DFT-r2SCAN predicts that ordered Ta1.8Nb0.2O5 in I-4 has a m_e* of 1.60 m_e.